PW91 run on half-Heusler TiNiGe (No. 216) finished: unit cell volume = 182.3 Å³, number of formula units Z = 4
PET-OMat-S (machine-learned potential) run on Ag2Zn2In2TeSe5 (P1) finished: unit cell volume = 337.3 Å³, number of formula units Z = 1
r2SCAN run on CdIn2S4 (Fd-3m) finished: unit cell volume = 1299 Å³, number of formula units Z = 8
HSE06 run on Pb4Se3Te (No. 11) finished: unit cell volume = 489.8 Å³, number of formula units Z = 2
HSE06+D3(BJ) run on ZrS2 (No. 186) finished: unit cell volume (Z = 2) = 129.5 Å³, volume per atom = 21.59 Å³
LDA run on Mn2Fe3Co3 (No. 25) (remark: doubtful) finished: unit cell volume (8 atoms) = 77.55 Å³, volume per atom = 9.694 Å³
r2SCAN run on BaTaAg (P-4m2) finished: unit cell volume = 2344 Å³, number of formula units Z = 26
PBE+D3(BJ) run on TiPtS2Se2 (No. 156) finished: unit cell volume = 240.6 Å³, number of atoms in the cell = 12
HSE12s run on TaNbWC2 (No. 10) finished: unit cell volume (Z = 2) = 121.7 Å³
r2SCAN run on Th2CuAl2Si3 (No. 156) finished: unit cell volume (8 atoms) = 164.6 Å³
HSE06 run on Cd4HgS5 (No. 119) finished: unit cell volume = 511.7 Å³, number of formula units Z = 2
r²SCAN+U+rVV10 run on TiTaF7 (No. 107) finished: unit cell volume = 246.4 Å³, number of atoms in the cell = 18
r2SCAN run on Ca2Ni2Ga (No. 12) finished: unit cell volume = 192.9 Å³, number of formula units Z = 2, volume per atom = 19.29 Å³
PBE run on NiBe5C (No. 123) finished: unit cell volume = 54.25 Å³, number of atoms in the cell = 7
PET-OMAD-S (machine-learned potential) run on NiAl2 (No. 63) finished: unit cell volume (Z = 4) = 157.2 Å³, volume per atom = 13.10 Å³
AM05 run on LiCu3Si2 (No. 164) finished: unit cell volume (Z = 2) = 168.2 Å³, volume per atom = 14.01 Å³
r2SCAN run on YAgSi (No. 189) finished: unit cell volume (Z = 3) = 179.9 Å³, volume per atom = 19.99 Å³
r2SCAN run on Nb4CoBe (No. 127) finished: unit cell volume (Z = 4) = 363.1 Å³
r²SCAN+rVV10 run on Fr2PuO5 (No. 123) finished: unit cell volume (8 atoms) = 196.3 Å³
BLYP run on Pb4V2O4(Se2O5)(SeO3)4 (No. 43) finished: unit cell volume (264 atoms) = 4704 Å³
r2SCAN run on In2GaAlN4 (No. 6) finished: unit cell volume = 105.7 Å³, number of atoms in the cell = 8
r2SCAN run on Mn2Pt (No. 62) finished: unit cell volume = 178.1 Å³, number of atoms in the cell = 12
PBEsol run on MnCo2Ni (P3m1) finished: unit cell volume = 40.98 Å³, number of formula units Z = 1, volume per atom = 10.24 Å³
PBEsol run on Sn3GeO8 (No. 47) finished: unit cell volume (12 atoms) = 138.6 Å³